Calculated properties

Task: estimate the r2SCAN result for CdTlF₃ fluoroperovskite in Pm-3m.
Answer: conventional cell volume 85.70 Å³ and number of atoms in the cell 5

Task: estimate the r2SCAN result for KPt3IrO8 in R-3m.
Answer: conventional cell volume (hexagonal axes, 39 atoms) 638.4 Å³

Task: estimate the PBEsol result for SnZnLi₂STe₃ in Cm.
Answer: conventional cell volume 440.2 Å³ and number of atoms in the cell 16

Task: estimate the PBEsol result for YInN2 in P4/mmm.
Answer: conventional cell volume 54.15 Å³ and number of formula units Z 1

Q: What does PBE give for Sn₄Au₅Rb in P-3m1?
A: The conventional cell volume is 267.4 Å³ and the number of atoms in the cell is 10.

Task: estimate the PBEsol result for Ti₂MgO₄ in Cmcm.
Answer: conventional cell volume (Z = 4) 270.0 Å³

Task: estimate the PET-OMAD-S (machine-learned potential) result for gamma-AlTi.
Answer: conventional cell volume (2 atoms) 31.55 Å³

Q: What does PBEsol give for VNbLa₂O₈ in I-4m2?
A: The conventional cell volume is 373.5 Å³, the number of atoms in the cell is 24 and the volume per atom is 15.56 Å³.